{"compound": "M'-YTaO4", "space_group": "P2/c", "method": "LAK", "unit-cell volume (Z = 2) [Å³]": 150.8, "volume per atom [Å³]": 12.57}
{"compound": "MnBi2Se4", "space_group": "R-3m", "method": "rev-vdW-DF2", "volume of the unit cell (hexagonal axes) [Å³]": 551.5, "number of formula units Z": 3}
{"compound": "half-Heusler TiPtGe", "space_group": "F-43m", "method": "SCAN+rVV10", "unit cell volume (Z = 4) [Å³]": 204.8}
{"compound": "monoclinic Li2SnO3", "space_group": "C2/c", "method": "r²SCAN", "unit cell volume [Å³]": 476.6, "number of atoms in the cell": 48}
{"compound": "LuAuSn", "space_group": "P63mc", "method": "GGA-PBE", "unit cell volume (Z = 2) [Å³]": 139.2}
{"compound": "rock salt LaTe", "method": "GGA-PBEsol", "unit-cell volume [Å³]": 261.0, "number of formula units Z": 4}
{"compound": "Au3Sn", "space_group": "Pm-3m", "method": "WC", "unit cell volume (4 atoms) [Å³]": 75.21}
{"compound": "BeGa2O4", "space_group": "R-3", "method": "r2SCAN+rVV10", "cell volume (hexagonal axes, Z = 18) [Å³]": 1391, "volume per atom [Å³]": 11.04}
{"compound": "Cs2Zn3SiTe6", "space_group": "C2/c", "method": "r2SCAN+rVV10", "unit cell volume (Z = 8) [Å³]": 3355}
{"compound": "ZnMn2Te4", "space_group": "Fd-3m", "method": "GGA-PBE", "volume of the unit cell (Z = 8) [Å³]": 1529}
{"compound": "Nb2Ga", "space_group": "P-62m", "method": "r²SCAN", "conventional cell volume (Z = 3) [Å³]": 155.5}
{"compound": "Ca4AuMnO6", "space_group": "Cmcm", "method": "PBE+U", "volume of the unit cell (Z = 4) [Å³]": 683.0}